Within MACE-MPA-0 (machine-learned potential), CuZnGaSe3 (Cm) is found to have a volume of 23.1 A^3/atom.
CuAlI2Br2 (C2) was studied in r2SCAN+rVV10, where its computed band gap equals 2.96 eV.